r²SCAN shifted to the HSE06 gap run on RhCu3F9 [#9] finished: static refractive index n(0) = 1.71, high-frequency dielectric constant = 2.92, real part of the complex refractive index at 589 nm = 1.76, Δn (long-wavelength limit) = 0.106, Δn at 589 nm = 0.130, Abbe's number = 18
r²SCAN shifted to the HSE06 gap run on MgLa2GeO6 [#148] finished: static refractive index n(0) = 2.01, high-frequency dielectric constant = 4.05, real part of the complex refractive index at 589 nm = 2.05, Δn (long-wavelength limit) = 0.037, Δn at 589 nm = 0.038, Abbe's number = 46
r²SCAN shifted to the HSE06 gap run on Cs2KRuOF5 [I4mm] finished: static refractive index n(0) = 1.61, high-frequency dielectric constant = 2.60, real part of the complex refractive index at 589 nm = 1.63, Δn (long-wavelength limit) = 0.131, Δn at 589 nm = 0.147, Abbe's number = 44
r²SCAN shifted to the HSE06 gap run on ZrAgNa2F8 [#65] finished: static refractive index n(0) = 1.51, high-frequency dielectric constant = 2.28, real part of the complex refractive index at 589 nm = 1.54, Δn (long-wavelength limit) = 0.168, Δn at 589 nm = 0.222, Abbe's number = 12
r²SCAN+rVV10 shifted to the HSE06 gap run on PmTl2P2S7 [#12] finished: static refractive index n(0) = 2.42, high-frequency dielectric constant = 5.85, real part of the complex refractive index at 589 nm = 2.54, Δn (long-wavelength limit) = 0.124, Δn at 589 nm = 0.141, Abbe's number = 15
r²SCAN shifted to the HSE06 gap run on Ra3MgTa2O9 [P-3m1] finished: static refractive index n(0) = 2.05, high-frequency dielectric constant = 4.20, real part of the complex refractive index at 589 nm = 2.09, Δn (long-wavelength limit) = 0.018, Δn at 589 nm = 0.020, Abbe's number = 37
r²SCAN shifted to the HSE06 gap with spin–orbit coupling run on NaBa2NpO6 [Fm-3m] finished: static refractive index n(0) = 1.98, high-frequency dielectric constant = 3.92, real part of the complex refractive index at 589 nm = 2.03, Abbe's number = 21, direct absorption edge (α = 1 μm⁻¹) = 2.98 eV, calculated optical absorption onset relative to Eg = 0.19 eV
r²SCAN+rVV10 shifted to the HSE06 gap run on NdLa2Tl3Te6 [#12] finished: static refractive index n(0) = 2.89, high-frequency dielectric constant = 8.38, real part of the complex refractive index at 589 nm = 3.30, Δn (long-wavelength limit) = 0.007, Δn at 589 nm = 0.010, direct absorption edge (α = 1 μm⁻¹) = 2.44 eV